First-principles data

Fr2NbSeI4Cl in I4mm
functional: r2SCAN
CBM effective mass: 1.06 m_0

tetragonal Ge2ScTa2Y in P4mm
functional: r2SCAN
site-resolved magnetic moment (Y): 0.18 μ_B
site-resolved magnetic moment (Sc): 0.34 μ_B
site-resolved magnetic moment (Ta): 0.06 μ_B